DFT results

Pt13B2 (space group P-1), interstitial B; DFT (r2SCAN); relaxation volume of one B interstitial: 6.7 Å³; change in total magnetization of the cell upon insertion of one B atom: 0.00 μB